First-principles data

Ga₄AgY₅ [P4/mmm] | r²SCAN | elastic constant (C11) 98.2 GPa | elastic constant (C12) 51.7 GPa | elastic constant (C13) 58.7 GPa | elastic constant (C33) 98.7 GPa | elastic constant (C44) 51.9 GPa | elastic constant (C66) 49.4 GPa
GaZnPtIr [Pmmm] | r²SCAN | elastic constant (C44) 121 GPa | elastic constant (C55) 90.1 GPa | elastic constant (C66) 94.4 GPa
CoMoAs₂ [P6₃/mmc] | r²SCAN | elastic constant (C11) 272 GPa | elastic constant (C12) 106 GPa | elastic constant (C13) 119 GPa | elastic constant (C33) 316 GPa | elastic constant (C44) 143 GPa
SnTi₂ [Cmcm] | r²SCAN | elastic constant (C44) 60.3 GPa | elastic constant (C55) 97.9 GPa | elastic constant (C66) 61.9 GPa